First-principles data

Q: What does r²SCAN give for La2Zn5Si3 (P4mm)?
A: The E above hull is 9 meV atom⁻¹, the cohesive energy (E_coh) is 3.42 eV atom⁻¹, the DOS(E_F) is 0.19 per eV per atom, the unenhanced Sommerfeld coefficient γ is 4.5 mJ/(mol K²) and the volumetric mass density is 6.14 g cm⁻³.

Q: What does r²SCAN give for Ag1 Al3 Fe2 (P4/mmm)?
A: The E above hull is 66 meV atom⁻¹, the cohesive energy (E_coh) is 3.98 eV atom⁻¹, the DOS(E_F) is 0.48 per eV per atom, the unenhanced Sommerfeld coefficient γ is 6.78 mJ/(mol K²) and the volumetric mass density is 6.20 g cm⁻³.

Q: What does r²SCAN give for Pd1 Ti1 Zn6 (P4/mmm)?
A: The E above hull is 9 meV atom⁻¹, the cohesive energy (E_coh) is 2.50 eV atom⁻¹, the DOS(E_F) is 0.29 per eV per atom, the unenhanced Sommerfeld coefficient γ is 5.44 mJ/(mol K²) and the volumetric mass density is 8.00 g cm⁻³.

Q: What does r²SCAN give for CaPt4Sn2 (P42/mnm)?
A: The E above hull is 165 meV atom⁻¹, the cohesive energy (E_coh) is 5.10 eV atom⁻¹, the DOS(E_F) is 0.40 per eV per atom, the unenhanced Sommerfeld coefficient γ is 6.65 mJ/(mol K²), the volumetric mass density is 12.9 g cm⁻³ and the E_form (SOC) is -0.586 eV atom⁻¹.